Computed values

[r2SCAN+rVV10] InGaTe3 (P21/c): electrons per atom (filled shells, Te 5s) = 1.7, band centre from the valence band top (filled shells, Te 5s) = -10.72 eV, electrons per atom (filled shells, Te 5p) = 4.3, band centre from the valence band top (filled shells, Te 5p) = -2.25 eV
[HSE06] BaGeTeO6 (P312), N on O's site: transition level above valence band (+1/0) = 1.36 eV, transition level below conduction band (+1/0) = 3.66 eV, transition level above valence band (0/-1) = 2.95 eV, transition level below conduction band (0/-1) = 2.08 eV
[r2SCAN+rVV10 with HSE06 band edges] F-43m SiGe(110) on P21/c SrNb2O6(010): valence offset (film less substrate) = 4.18 eV, conduction offset (film less substrate) = 0.682 eV
[ensemble Monte Carlo (on r2SCAN's valleys corrected by HSE06)] MgZn2N2 (I-4m2, #119): mean velocity of electrons over their first 50 nm at 300 kV/cm = 3.20 10⁷ cm/s, drift velocity of electrons at 300 kV/cm = 1.67 10⁷ cm/s